{"compound": "MgAgAl4", "space_group": "C2/m", "method": "r²SCAN", "Re(ε) at 633 nm": -25, "imaginary part of the dielectric constant at a wavelength of 633 nm": 30}
{"compound": "HfTa6Mo2", "space_group": "C2/m", "method": "r²SCAN", "Re(ε) at 633 nm": -1.6, "imaginary part of the dielectric constant at a wavelength of 633 nm": 17}
{"compound": "ScMo2Al", "space_group": "F-43m", "method": "r²SCAN", "Re(ε) at 633 nm": -0.23, "imaginary part of the dielectric constant at a wavelength of 633 nm": 22}
{"compound": "Hf2Rh5Pt", "space_group": "Pbam", "method": "r²SCAN", "Re(ε) at 633 nm": -6.5, "imaginary part of the dielectric constant at a wavelength of 633 nm": 16}
{"compound": "Zr5Si3S", "space_group": "P63/mcm", "method": "r²SCAN", "Re(ε) at 633 nm": 6.9, "imaginary part of the dielectric constant at a wavelength of 633 nm": 19}
{"compound": "Ca2MgAl", "space_group": "P4/mmm", "method": "r²SCAN", "Re(ε) at 633 nm": -8.1, "imaginary part of the dielectric constant at a wavelength of 633 nm": 13}
{"compound": "Sc3RhN", "space_group": "Cmcm", "method": "r²SCAN", "Re(ε) at 633 nm": -0.55, "imaginary part of the dielectric constant at a wavelength of 633 nm": 10}
{"compound": "Ba4GeSI2", "space_group": "P2/m", "method": "r2SCAN+rVV10", "Re(ε) at 633 nm": 5.5, "imaginary part of the dielectric constant at a wavelength of 633 nm": 3.3}
{"compound": "Ca3Ru4Si4", "space_group": "I-43m", "method": "r²SCAN", "Re(ε) at 633 nm": -2.5, "imaginary part of the dielectric constant at a wavelength of 633 nm": 11}
{"compound": "MgAg4In", "space_group": "C2/m", "method": "r²SCAN", "Re(ε) at 633 nm": -13, "imaginary part of the dielectric constant at a wavelength of 633 nm": 10}
{"compound": "RhInGa3", "space_group": "P1", "method": "r²SCAN", "Re(ε) at 633 nm": -5.4, "imaginary part of the dielectric constant at a wavelength of 633 nm": 24}
{"compound": "Ba3Mg3Al8", "space_group": "Immm", "method": "r²SCAN", "Re(ε) at 633 nm": -0.86, "imaginary part of the dielectric constant at a wavelength of 633 nm": 28}
{"compound": "CaRuIn4", "space_group": "Pmma", "method": "r²SCAN", "Re(ε) at 633 nm": 3.2, "imaginary part of the dielectric constant at a wavelength of 633 nm": 26}
{"compound": "Er2Ru3Ge5", "space_group": "Ibam", "method": "r²SCAN", "Re(ε) at 633 nm": 11, "imaginary part of the dielectric constant at a wavelength of 633 nm": 15}
{"compound": "ThAg5", "space_group": "F-43m", "method": "r²SCAN", "Re(ε) at 633 nm": -7.9, "imaginary part of the dielectric constant at a wavelength of 633 nm": 17}
{"compound": "YMg5Pt", "space_group": "Cmcm", "method": "r²SCAN", "Re(ε) at 633 nm": -15, "imaginary part of the dielectric constant at a wavelength of 633 nm": 16}
{"compound": "Ca3Pt2Ga3", "space_group": "Cmcm", "method": "r²SCAN", "Re(ε) at 633 nm": -3.3, "imaginary part of the dielectric constant at a wavelength of 633 nm": 11}
{"compound": "ordered Sr0.25Ca0.75Zn", "space_group": "P4/mmm", "method": "r²SCAN", "Re(ε) at 633 nm": -2.4, "imaginary part of the dielectric constant at a wavelength of 633 nm": 11}
{"compound": "Ir2AlB2", "space_group": "I4/mmm", "method": "r²SCAN", "Re(ε) at 633 nm": 5.6, "imaginary part of the dielectric constant at a wavelength of 633 nm": 4.3}
{"compound": "Ca6MgGa5", "space_group": "Cmmm", "method": "r²SCAN", "Re(ε) at 633 nm": -6.9, "imaginary part of the dielectric constant at a wavelength of 633 nm": 13}
{"compound": "YAg2SnS4", "space_group": "I-4m2", "method": "r²SCAN", "Re(ε) at 633 nm": 7.7, "imaginary part of the dielectric constant at a wavelength of 633 nm": 2.1}
{"compound": "Zr6CoCu", "space_group": "I4/mmm", "method": "r²SCAN", "Re(ε) at 633 nm": -7.2, "imaginary part of the dielectric constant at a wavelength of 633 nm": 23}
{"compound": "Zr6InBi", "space_group": "Amm2", "method": "r²SCAN", "Re(ε) at 633 nm": 2.8, "imaginary part of the dielectric constant at a wavelength of 633 nm": 22}
{"compound": "Y5Sn3P", "space_group": "P63/mcm", "method": "r²SCAN", "Re(ε) at 633 nm": 8.2, "imaginary part of the dielectric constant at a wavelength of 633 nm": 20}
{"compound": "Sc3Mg2Pd4", "space_group": "P-3m1", "method": "r²SCAN", "Re(ε) at 633 nm": -4.7, "imaginary part of the dielectric constant at a wavelength of 633 nm": 9.0}
{"compound": "Sr2Ir4ZnGe3", "space_group": "P-4m2", "method": "r²SCAN", "Re(ε) at 633 nm": 2.4, "imaginary part of the dielectric constant at a wavelength of 633 nm": 19}
{"compound": "Fe3Pt2", "space_group": "I4/mmm", "method": "r²SCAN", "Re(ε) at 633 nm": 0.45, "imaginary part of the dielectric constant at a wavelength of 633 nm": 29}
{"compound": "HfNiRuGa", "space_group": "F-43m", "method": "r²SCAN", "Re(ε) at 633 nm": 7.5, "imaginary part of the dielectric constant at a wavelength of 633 nm": 17}
{"compound": "Ta3WMn2", "space_group": "P4/mmm", "method": "r²SCAN", "Re(ε) at 633 nm": 8.1, "imaginary part of the dielectric constant at a wavelength of 633 nm": 31}
{"compound": "CaIr2Ga2", "space_group": "I4/mmm", "method": "r²SCAN", "Re(ε) at 633 nm": 0.25, "imaginary part of the dielectric constant at a wavelength of 633 nm": 28}
{"compound": "La2Pd4AgZn3", "space_group": "P-4m2", "method": "r²SCAN", "Re(ε) at 633 nm": -7.6, "imaginary part of the dielectric constant at a wavelength of 633 nm": 12}
{"compound": "Y2In2Ga", "space_group": "C2/m", "method": "r²SCAN", "Re(ε) at 633 nm": 3.5, "imaginary part of the dielectric constant at a wavelength of 633 nm": 21}